Simulation summary

HISS gives hexagonal Rh1 Sn1 (P63/mmc) a unit cell volume (Z = 2) of 74.36 Å³.
r2SCAN+U predicts that rhodochrosite (manganous carbonate) (R-3c) has a unit cell volume (hexagonal axes) of 310.2 Å³, a number of atoms in the cell of 30 and a volume per atom of 10.34 Å³.
r2SCAN+D3(BJ) gives tetragonal carbon bisulfide (CS2) (P42/mnm) a unit cell volume of 161.6 Å³, a number of atoms in the cell of 6 and a volume per atom of 26.93 Å³.
r2SCAN predicts that monoclinic indium trihydroxide (In(OH)3) (Cc) has a unit cell volume (Z = 4) of 244.7 Å³ and a volume per atom of 8.740 Å³.
r2SCAN+D3(BJ) predicts that orthorhombic silicon(IV) sulfide has a unit cell volume (12 atoms) of 289.7 Å³.
r2SCAN predicts that rhombohedral Al6 Ge5 (R-3c) has a unit cell volume (hexagonal axes) of 1324 Å³ and a number of formula units Z of 6.
CHGNet 0.3.0+D3(BJ) (machine-learned potential) predicts that rhombohedral dibismuth tritelluride (Bi2Te3) (R-3m) has a unit cell volume (hexagonal axes, 15 atoms) of 502.6 Å³ and a volume per atom of 33.51 Å³.
SevenNet-0+D3(BJ) (machine-learned potential) gives KNaO (P3m1) (remark: doubtful: it relaxed to a cell whose proportions differ from the given one's by over 8%) a unit cell volume of 54.03 Å³ and a number of formula units Z of 1.
r2SCAN+SOC gives tetragonal Al1 Cu2 S4 Tl1 (I-4) a unit cell volume of 322.6 Å³ and a number of formula units Z of 2.
PBEsol gives rhombohedral Al1 In1 O6 Sc2 (R3) a unit cell volume (hexagonal axes) of 334.3 Å³ and a number of formula units Z of 3.
MACE-MPA-0 (machine-learned potential) predicts that trigonal Bi1 Mn1 N1 Sn1 (P3m1) (remark: not the ground state; doubtful: it relaxed to a cell whose proportions differ from the given one's by over 8%) has a unit cell volume of 86.73 Å³ and a number of atoms in the cell of 4.
r2SCAN gives orthorhombic Rh1 Sr2 Zn3 (Pmm2) a unit cell volume (6 atoms) of 144.9 Å³ and a volume per atom of 24.15 Å³.
r2SCAN+rVV10 predicts that monoclinic Cl1 Hf2 O5 Y1 (P21/c) has a unit cell volume of 482.4 Å³, a number of atoms in the cell of 36 and a volume per atom of 13.40 Å³.
r2SCAN predicts that monoclinic P1 Pt1 Zr5 (Cc) has a unit cell volume (28 atoms) of 593.9 Å³ and a volume per atom of 21.21 Å³.
r2SCAN predicts that monoclinic B1 Na1 O3 Rb2 (C2) has a unit cell volume of 474.9 Å³ and a number of atoms in the cell of 28.
r2SCAN gives rhombohedral Bi12 O20 Ru1 (R3) a unit cell volume (hexagonal axes, 99 atoms) of 1623 Å³.
PBE predicts that Nb (Im-3m) has a unit cell volume of 36.06 Å³, a number of atoms in the cell of 2 and a volume per atom of 18.03 Å³.
PET-OMat-S (machine-learned potential) predicts that tetragonal Ni2 Pu2 Sn1 (P4/mbm) (remark: not the ground state) has a unit cell volume (Z = 2) of 197.3 Å³.
r2SCAN-L predicts that orthorhombic Al1 S4 W1 (Cmmm) has a unit cell volume (12 atoms) of 227.7 Å³.
PBEsol gives orthorhombic Hg1 Se1 Te1 Zn1 (Pmn21) a unit cell volume of 223.8 Å³ and a number of formula units Z of 2.
r2SCAN predicts that rhombohedral Al1 Cu2 La1 Pd4 (R-3m) has a unit cell volume (hexagonal axes) of 398.9 Å³ and a number of atoms in the cell of 24.
rev-vdW-DF2 gives rhombohedral Bi2 Ge1 Te4 (R-3m) a unit cell volume (hexagonal axes, 21 atoms) of 683.1 Å³ and a volume per atom of 32.53 Å³.
HISS gives monoclinic Al2 La2 S1 Se3 (Pm) a unit cell volume of 188.2 Å³, a number of formula units Z of 1 and a volume per atom of 23.53 Å³.
r2SCAN+rVV10 gives hexagonal As1 Bi1 Y2 (P63/mmc) a unit cell volume (8 atoms) of 223.0 Å³.
HSE06 predicts that Cd6BeS3Te4 (R3m) has a unit cell volume (hexagonal axes, Z = 3) of 1220 Å³.
AM05 predicts that Cs2KMoI6 (Fm-3m) has a unit cell volume (40 atoms) of 1865 Å³ and a volume per atom of 46.63 Å³.
r2SCAN gives MgNi2Sb (Fm-3m) a unit cell volume of 228.2 Å³ and a number of formula units Z of 4.
SG4 gives PdCoO2 delafossite a unit cell volume (hexagonal axes) of 120.8 Å³, a number of formula units Z of 3 and a volume per atom of 10.06 Å³.
optB88-vdW predicts that orthorhombic Pb1 Si1 Sn2 (Pmm2) has a unit cell volume of 137.7 Å³, a number of atoms in the cell of 4 and a volume per atom of 34.43 Å³.
LDA gives CaB2HfO6 (R-3c) a unit cell volume (hexagonal axes) of 651.2 Å³ and a number of atoms in the cell of 60.
r2SCAN+rVV10 gives orthorhombic lithium metagallate (LiGaO2) (Pnma) a unit cell volume (16 atoms) of 135.5 Å³.
MACE-MPA-0 (machine-learned potential) predicts that orthorhombic F5 Ga1 Ni1 (Immm) has a unit cell volume of 177.9 Å³ and a number of atoms in the cell of 14.